r²SCAN predicts that WTiC$_2$ in P$\bar{4}$m2 has a density of states within about 0.2 eV of the Fermi level of 0.401 states/eV per atom, a mean Fermi velocity of 5.160 10⁵ m/s, a Drude plasma energy (mean over directions) of 4.878 eV, a Drude plasma energy (in the basal plane) of 5.292 eV, a Drude plasma energy (along c) of 3.920 eV and a resistivity times mean free path, ρλ (mean over directions) of 11.64 10⁻¹⁶ Ω m². Measurements on SbOCl (P21/c) find a density of 4.36 g/cm³ (single crystal, X-ray density from cell, X-ray diffraction). r²SCAN+rVV10 predicts that SbOCl in Pnma has a density of 4.19 g/cm³, an energy above competing phases of 37 meV/atom and a cohesive energy of 3.62 eV/atom.